Simulation summary

According to DFT (r2SCAN), zircon LuVO4 has an electron–LO-phonon coupling constant αe of 2.66, a stabilisation energy of the electron polaron of 167 meV, a polaron mass for electrons of 2.1 m_0, a hole–LO-phonon Fröhlich coupling αh of 6.26 and an average LO phonon energy of 60 meV.
At the r²SCAN+rVV10 and r²SCAN level, RbSmSe2 (space group No. 166) shows an electron–LO-phonon coupling constant αe of 2.04, a stabilisation energy of the electron polaron of 49 meV, a polaron mass for electrons of 0.80 m_0, a hole–LO-phonon Fröhlich coupling αh of 2.24, an E_bind of the hole polaron of 54 meV and a m* (hole polaron) of 1.0 m_0.
At the DFT (r2SCAN) level, Rb2SiP4O13 (space group P-1) shows an electron–LO-phonon coupling constant αe of 3.42, a stabilisation energy of the electron polaron of 176 meV, a polaron mass for electrons of 1.1 m_0 and an average LO phonon energy of 49 meV.
According to DFT (r2SCAN), AgGaGeS4 (space group No. 82) has an electron–LO-phonon coupling constant αe of 0.673, a stabilisation energy of the electron polaron of 23 meV, a polaron mass for electrons of 0.35 m_0, a hole–LO-phonon Fröhlich coupling αh of 1.57, an E_bind of the hole polaron of 53 meV and a m* (hole polaron) of 2.1 m_0.